crystal & symmetry & theory & result \\
\hline
rhombohedral MgHf$_{2}$C & R$\bar{3}$m & r2SCAN & unit cell volume (hexagonal axes) 216.4 Å³; number of formula units Z 3 \\
tetragonal Sc$_{3}$VCo$_{4}$ & P4/mmm & PBEsol & unit cell volume 110.4 Å³; number of atoms in the cell 8 \\
cubic Li$_{2}$PtSn & F$\bar{4}$3m & r2SCAN & volume of the conventional unit cell (Z = 4) 251.2 Å³ \\
Rb2TlPO4 & Imm2 & PBEsol & unit cell volume (Z = 2) 298.9 Å³ \\
orthorhombic PdHg$_{2}$Zn & Pmm2 & revPBE & unit cell volume (4 atoms) 77.63 Å³ \\
trigonal SbAs$_{2}$ & P$\bar{3}$m1 & r2SCAN & unit cell volume 151.6 Å³; number of atoms in the cell 6 \\
cubic Nb$_{3}$Sn & - & MACE-MPA-0 (machine-learned potential) & unit cell volume 152.1 Å³; number of formula units Z 2 \\
CoGa & P213 & PET-OMat-S (machine-learned potential) & unit cell volume 99.89 Å³; number of formula units Z 4 \\
Y3ScGa2N6 & Pmmm & PBEsol & unit cell volume 150.5 Å³; number of formula units Z 1; volume per atom 12.55 Å³ \\
BeCd2Se3 & P3m1 & r2SCAN & unit-cell volume 297.7 Å³; number of atoms in the cell 12 \\
orthorhombic YFe$_{2}$GeC & Cmcm & r2SCAN & cell volume 283.8 Å³; number of formula units Z 4 \\
tetragonal HfZrIn & P4/nmm & MACE-MPA-0 (machine-learned potential) & cell volume V 139.7 Å³; number of atoms in the cell 6 \\
orthorhombic TiO$_{2}$ & Imma & r²SCAN+U & conventional cell volume (Z = 4) 202.0 Å³ \\
cubic In$_{4}$PN$_{3}$ & P$\bar{4}$3m & PBEsol & unit cell volume 141.5 Å³; number of formula units Z 1 \\
rhombohedral Mg$_{3}$Zr$_{2}$ & R$\bar{3}$m & r2SCAN & conventional cell volume (hexagonal axes) 350.0 Å³; number of formula units Z 3 \\
Pd6PtAu3 & Pbam & r2SCAN & cell volume V (20 atoms) 315.4 Å³ \\